Compound; Space group; System; Method; Remark; Result
ordered Hf0.8Zr0.2S1.6Te0.4; -; neutral Zr_Hf center (5-fold site) in a sheet, 30-atom supercell; r2SCAN; -; "calculated maximum gap around the Fermi energy 0.355 eV; calculated HOMO-LUMO gap 0.355 eV"
half-Heusler HfCoSb; F-43m; -; r2SCAN; -; "energy above the ground-state hull 0.0 meV atom⁻¹; cohesive energy 5.24 eV/atom; mass density 10.89 g/cm³; formation energy per atom including spin-orbit coupling -0.690 eV/atom"
perovskite GdGaO3; -; -; r2SCAN; without LO-TO splitting; highest optical phonon frequency at Γ 678 1/cm
L12 Zr3Al; -; -; RPBE; -; bulk elastic modulus 95 GPa
K3Cd2F7; I4/mmm, #139; in the K3Zn2F7 lattice; G0W0+BSE; -; "EB of the lowest-lying direct exciton 1.170 eV; EX (lowest bright state) 7.704 eV; reflectance (589 nm) 4.070 %; 589 nm refractive index 1.505; 193 nm refractive index 1.672; extinction coefficient κ (λ = 193 nm) 0.000"
LaMg2VN4; Pmn21, #31; -; r2SCAN; signs depend on the cell's orientation; "piezoelectric constant e15 0.16 C/m2; piezoelectric constant e24 0.67 C/m2; piezoelectric constant e31 0.72 C/m2; piezoelectric constant e32 0.50 C/m2; piezoelectric constant e33 -0.63 C/m2"
Ba3Sn11; Immm, #71; -; r2SCAN; -; "per-atom electron population of the occupied Ba(5p) states 6.0; mean energy of the filled barium 5p states measured from the Fermi level -14.43 eV; per-atom electron population of the occupied Sn(5s) states 1.6; mean energy of the filled tin 5s states measured from the Fermi level -6.98 eV; per-atom electron population of the occupied Sn(5p) states 2.7; mean energy of the filled tin 5p states measured from the Fermi level -2.98 eV"
Zn2(BO3)(OH); P21, #4; -; r2SCAN; -; "stiffness coefficient c44 33.4 GPa; stiffness coefficient c55 26.8 GPa; stiffness coefficient c66 30.9 GPa; stiffness coefficient c15 12.5 GPa; stiffness coefficient c25 7.7 GPa; stiffness coefficient c35 22.9 GPa"
Sc5Sn2Sb; I4/mcm, #140; neutral Sb_Sn center, 32-atom supercell; HSE06; -; density of states within about 0.4 eV of the Fermi energy 0.849 states/eV per atom
SrHfSb2; R-3m; (11-20) surface, 4.2 Å film; r2SCAN; -; calculated band-gap energy 1.18 eV
BeB2N2; Pnnm, #58; -; r2SCAN; -; "mass density 3.08 g/cm³; cohesive energy 5.73 eV/atom"
BaGeSiS4; P21/m; Pm on Ge's site, in the growth that favours it most; r2SCAN+rVV10 with HSE06 band edges; -; ΔHf (EF = E_VBM + Eg/2) 1.48 eV
Ti5N2; C2/c, #15; -; a learned potential, Reuss's bound at 300 K, on a structure that the potential relaxed and DFT didn't; -; KR (300 K, MLIP) 173.8 GPa
vertical MgBr2/W0.25Mo0.75Te2 heterostructure of monolayers; -; -; r2SCAN+rVV10; -; "adhesion energy 11.8 meV Å⁻²; interlayer distance 3.73 angstrom; interface dipole -0.111 eV"
InP/Ga0.125In0.875P interface on AlP0.4375Sb0.5625(001); -; -; HSE06 + spin-orbit coupling; -; "CBM of Ga0.125In0.875P relative to InP 0.011 eV; VBM of InP relative to Ga0.125In0.875P -0.006 eV; calculated Eg(InP) 1.392 eV; calculated Eg(In0.875Ga0.125P) 1.397 eV"
ErMgSn; I4/mmm, #139; -; r2SCAN; -; "ε2^inter(0.5 eV) 29; ε2^inter(0.75 eV) 27; ε2^inter(1 eV) 23; ε2^inter(1.25 eV) 20; ε2^inter(1.5 eV) 18; ε2^inter(2 eV) 16"